r2SCAN+rVV10 shifted to the HSE06 gap gives the cesium calcium lead chloride Cs₃CaPb₂Cl₉ (P-3m1) a refractive index in the long-wavelength limit of 1.80, an optical permittivity ε_opt of 3.25, an index of refraction at 589 nm of 1.85, a long-wavelength Δn of 0.001, a Δn(589 nm) of 0.002 and a νd of 23.
r2SCAN meta-GGA predicts that SrPd₃AgIn intermetallic (P-6m2) has a N(EF) of 0.33 per eV per atom.
r2SCAN meta-GGA predicts that Cd on Ga's site next to Mg on Ga's site in zinc-blende GaP (F-43m) has a (−/2−) defect level above the top of the valence band of 0.37 eV.
HSE06 + SOC gives free holes in RbSrPO₄ (Pnma) a maximum PF/τ at 300 K of 7.7 ×10¹⁰ W/(m K² s) and a maximum PF/τ at 600 K of 15 ×10¹⁰ W/(m K² s).
HSE06 hybrid DFT gives a Mg–Y defect pair (MgHf–YZr) in hafnium zirconium oxide HfZrO₄ (Pc) (ordered arrangement of the alloy atoms) (remark: the host may rearrange around Mg_Hf–Y_Zr(+1)) a total magnetic moment in charge state +1 of 2 Bohr magnetons.
r2SCAN meta-GGA predicts that CuRh(SO4)2 (C2/m) has a logarithmic derivative of the magnetic moment with respect to volume of -3.05 and a K of 51.0 GPa.
PET-MAD-S 1.6 (machine-learned potential) gives MgRuTe (F-43m) a polycrystalline longitudinal elastic wave velocity vl of 4.415 km s⁻¹, a polycrystalline transverse sound velocity of 2.128 km s⁻¹ and a Debye temperature derived from elastic moduli of 262.8 K.
r2SCAN meta-GGA gives NaCuC2 (P4/mmm) a mean force-constant self-term for Na of 34 N/m, a mean force-constant self-term for Cu of 187 N/m and a mean force-constant self-term for C of 563 N/m.
r2SCAN meta-GGA predicts that a (201) slab of Pd₅In₃ intermetallic (Pbam) has an electron work function of 4.6 eV.
PET-MAD-S 1.6 (machine-learned potential) predicts that tetragonal ZrO₂ ((100)-plane biaxial strain: +2%) has a total energy per atom referenced to zero strain of 7.714 meV atom⁻¹ and a mean in-plane stress σ∥ (positive = tensile) of 5.177 GPa.
r2SCAN meta-GGA gives YCu3Zn (I4mm) a CIE L* of 85, a CIELAB red-green coordinate a* of 3, a b* value of 17 and a CIELAB chroma C* of 17.
r2SCAN meta-GGA gives CaNi₂Zn₉ intermetallic (P6/mmm) a heat of formation of -0.1 eV per atom.